DFT results

PET-OMAD-S (machine-learned potential) predicts that Sr3AlO in Pm-3m has a cell volume V (Z = 1) of 133.0 Å³ and a volume per atom of 26.60 Å³.
LDA gives Ti3Si5Ge in C2 a cell volume V (Z = 2) of 249.0 Å³.
B3PW91 predicts that Ba2HfO4 (barium hafnium oxide) in I4/mmm has a cell volume V of 232.8 Å³ and a number of formula units Z of 2.
r²SCAN gives ZnCd3TeSe2S in Cm a cell volume V of 445.1 Å³, a number of formula units Z of 2 and a volume per atom of 27.82 Å³.